DFT results

Formula	Space group	Theory	Remark	Result
Ga2Se2Te	I4_1md	r2SCAN	-	cell volume (20 atoms) 582.7 Å³
Ca3Bi2 (calcium bismuthide)	P-3m1	r2SCAN	doubtful: it relaxed to a cell whose proportions differ from the given one's by over 8%	conventional cell volume 179.5 Å³; number of formula units Z 1
Sr2BiSbO2S3	P1	PBEsol	doubtful: it relaxed to a cell whose proportions differ from the given one's by over 8%	cell volume V 195.2 Å³; number of formula units Z 1
Ti2CuAl2	R3m	EAM (force field)	-	unit cell volume (hexagonal axes, Z = 3) 245.8 Å³
La3YSc4Sb4	I4mm	PBEsol	-	volume of the conventional unit cell 645.8 Å³; number of formula units Z 2
CeHfF7	P2_1	r2SCAN+rVV10	-	volume of the conventional unit cell 297.2 Å³; number of atoms in the cell 18
ZnSnSb2	I-42d	r2SCAN	-	unit cell volume (Z = 4) 504.8 Å³
NbTaCSi	R3m	PBE	-	volume of the conventional unit cell (hexagonal axes, 12 atoms) 170.4 Å³